formula & space group & case & theory & remark & result \\
\hline
YFeNi₄ & #187 & - & r²SCAN & - & energy width ΔE of the hyperbolic window 0.00 eV; average interband ε₂ between 800 and 2500 nm 51 \\
bismuth thiobromide & #62 & - & r2SCAN+SOC & - & spin-orbit-induced spin splitting in the valence band 0.00 meV; valence-band spin-splitting constant 0.00 eV Å; CB spin splitting 0.00 meV; k-linear conduction-band spin-splitting coefficient 0.00 eV Å \\
CsMn₂V₂O₇Cl & #28 & (010) slab, a half layer of Mn₂Cl₂ termination above Cs, from the bulk band edges & HSE06 & - & surface ionization potential 6.40 eV \\
C₁₀H₁₂N₂O₅S & #4 & - & r2SCAN+rVV10 & - & splitting of the top two valence bands 0.00 eV \\
Ti₂Cu₃Ga & #166 & - & HSE06 & - & calculated energy band gap 0.00 eV \\
SrPt₂GaSi & #129 & - & r²SCAN & - & reflectance at 450 nm 50 %; reflectance at 550 nm 68 %; reflectance at 633 nm 67 %; reflectance at 650 nm 67 % \\
C₂₈H₁₈N₄O₂ & #2 & - & r2SCAN+rVV10 & - & E_form 0.06 eV/atom \\
Sr₂ZnBiN & #123 & - & r²SCAN & - & N(EF) including spin-orbit coupling 0.11 per eV per atom \\
TiSnGeO₆ & #163 & - & r²SCAN & - & titanium phonon band centre 318 cm-1; tin phonon band centre 195 cm-1; germanium phonon band centre 272 cm-1; oxygen phonon band centre 484 cm-1 \\
La₂ScNiRh₂Sn₃ & #38 & - & r²SCAN & - & Vzz(Rh) 15.2 ×10²¹ V/m²; rhodium electric field gradient (EFG) asymmetry parameter 0.17 \\
Au₂ZnAl₂ & #59 & - & r²SCAN & - & number of electrons in occupied 5d states per Au atom 9.6; occupied Au 5d band centre relative to EF -5.82 eV; number of electrons in occupied 3d states per Zn atom 10; occupied Zn 3d band centre relative to EF -7.77 eV; number of electrons in occupied 3p states per Al atom 2.5; occupied Al 3p band centre relative to EF -3.96 eV \\
Sr₄RhAu & #123 & 1/1 SL & r²SCAN & - & E_form -0.38 eV/atom \\
Ti₄AlAsN₂ & #187 & - & AM05 & - & average volume per atom 12.7 Å³/atom \\
Ba₂BiMnS₅ & #36 & 300 K & r2SCAN+rVV10 & - & median velocity of phonons carrying heat along the worst-conducting direction 1.4 km s⁻¹; median relaxation time of heat-carrying phonons along the lowest-κ direction 14 ps \\
CrB-type YGe & #63 & uniaxially strained by -3.6% along [100] & PET-OMat-S (machine-learned potential) & - & average volume per atom 22.7 Å³/atom \\
ScGaAl₂N₄ & #65 & external pressure of 16 GPa & r²SCAN & - & maximum first-shell Ga–neighbour separation r_max 2.038 Å; volume strain εV -5.558 % \\
Ti₂Fe₃Ge & #194 & - & r²SCAN & - & number of electrons in occupied 4p states per Ge atom 3.4; occupied Ge 4p band centre relative to EF -4.09 eV \\
CaIn₁₅Sn₄ & #123 & - & r²SCAN & metallic, and in good metals electrons carry most of the heat & ratio of bulk to shear moduli (K/G) 10.7; longitudinal sound velocity 2.55 km s⁻¹; shear sound velocity 0.73 km s⁻¹; vm 0.84 km s⁻¹; θD 83 K; minimal lattice thermal conductivity (k_min) 0.25 W/(m K) \\
ScZrSbTe & #51 & - & r2SCAN+rVV10 & - & E_form -1.06 eV/atom \\
Ca2AlF8 & C2/m & - & PBEsol & without LO-TO splitting & highest-frequency Γ mode without LO–TO splitting 605 cm-1 \\
La₄YSe₅ & #87 & - & r2SCAN+rVV10 & - & energy width ΔE of the hyperbolic window 0.00 eV; average interband ε₂ between 800 and 2500 nm 5.3 \\
1L BiOBr supported on Sb(0001) & - & - & r2SCAN+rVV10 & - & ideal work of separation (unrelaxed) 0.243 J m⁻²; interlayer distance 3.119 Å; WF of the contact 4.582 eV; shift of the vacuum level caused by the 2D overlayer 0.092 eV \\
Ta₃AsP₆O₂₄ & #146 & - & r²SCAN & - & Vzz(As) -2.18 ×10²¹ V/m²; arsenic electric field gradient (EFG) asymmetry parameter 0.00; abs(CQ) for As 16.4 MHz; highest-frequency As NQR line 8.21 MHz \\
CuMn₅Se₈ & #216 & - & HSE06 & - & calculated band gap in one spin channel 2.32 eV \\
P-62m Pt2Ge(10-11) on Fm-3m TiN(100) & - & - & r2SCAN+rVV10 & - & interfacial work of separation 1.85 J m⁻²; shortest nearest-neighbour distance across the interface 2.05 Å; CPD 2.27 eV \\
K2CuVS4 & Fddd & at 300 K & r2SCAN+rVV10 & - & upper cut-off frequency enclosing 50% of the integrated spectral thermal conductivity κ(ω) 47 cm-1; upper cut-off frequency enclosing 90% of the integrated spectral thermal conductivity κ(ω) 155 cm-1 \\
K₄BaV₂S₈ & #72 & - & r2SCAN+rVV10 & - & energy above the hull (EAH) 0.0 meV atom⁻¹; atomisation energy per atom 4.20 eV/atom; crystallographic density Dx 2.70 g/cm³ \\
LiMnF₃ & #161 & (01-12) slab & r2SCAN+U & may be polar & surface energy 0.80 J m⁻² \\
silver indium disulfide & #166 & point defect V(In), under the most favorable growth conditions for the defect & r2SCAN with HSE06 band edges & further charges may be stable & E_form (EF at midgap) 1.71 eV \\
CaNi₂InZn₂ & #164 & in the CaNi₂AgZn₂ lattice & r²SCAN & - & ⟨dNN⟩ 2.579 Å; average In-site bond length (12 nearest neighbors) 2.742 Å \\
Cu₂ZrTeSe₂ & #12 & - & r2SCAN+SOC & The undoped crystal's own electrons and holes change the coefficient by 10 μV/K or more up to 10¹⁸ per cm³ at 300 K, up to 10¹⁹ at 600 K and up to 10²⁰ at 900 K, and the second set's often at heavier doping and lower temperature too. Those values hang on the gap, and on giving electrons and holes the same relaxation time. r2SCAN usually makes a gap too narrow. HSE06 gives these bands a gap of 0.57 eV & thermopower S at 300 K (undoped, direction of third-highest electrical conductivity) -248 uV/K; thermopower S at 600 K (undoped, direction of third-highest electrical conductivity) -202 uV/K; thermopower S at 900 K (undoped, direction of third-highest electrical conductivity) -166 uV/K \\
Hg3Se2Cl2 & I213 & - & PBEsol & - & lowest q = 0 optical phonon frequency ν_opt (minus sign if imaginary) 18.98 cm-1 \\